Computed values

crystal, space group, system, theory, remark, surface energy [J/m²]
B2 ZnEr, Pm-3m, "(110) facet, film thickness 9.9 Å", PBEsol, "doubtful: the run may have ended in a false, metastable or unconverged electronic or spin state", 1.15
rubidium auride, F-43m, (211) facet, r2SCAN+rVV10, -, 0.17
ordered CuSe0.75S0.25, P6_3/mmc, (10-10) facet, r2SCAN+rVV10, -, 0.71
V8N (vanadium nitride), P4_2/mnm, (221) facet, r2SCAN, -, 2.84
In14Mg9GeS32, Cmm2, (001) facet, r2SCAN, -, 0.52
MnCu2P2 (manganese copper phosphide), P-3m1, (01-13) facet, r2SCAN, -, 0.73
AgCu intermetallic, P4/nmm, "(100) facet, film thickness 7.1 Å", HSE06, doubtful: it includes the strain energy of another functional's geometry, 1.11
SnZnAsSb, Cc, "(010) facet, film thickness 12.9 Å", HISS+SOC, doubtful: it includes the strain energy of another functional's geometry, 0.61
W5Nb2C4O2N2, P6_3/mmc, (0001) facet, r2SCAN, -, 2.08
CaCuO2 (calcium copper oxide), Cmmm, "(110) facet, film thickness 13.5 Å", HISS, doubtful: it includes the strain energy of another functional's geometry, 1.38
α-PbO2-type germania, Pbcn, (011) facet, r2SCAN, -, 1.43
LaMg5Ir2 intermetallic, Immm, "(011) facet, terminated by a half-occupied layer of Mg, with Ir beneath", r2SCAN, -, 1.14
Nb3Mo3SnGe (niobium molybdenum tin germanide), R3, (11-23) facet, r2SCAN, -, 2.46
Co2Mn3SiO12H2, P2/m, (20-1) facet, r2SCAN+rVV10, may be polar, 1.55
Si7C, P-43m, (310) facet, r2SCAN, -, 1.27
ordered Mg0.5Zn0.5Ga, P4/mmm, (110) facet, r2SCAN, -, 0.66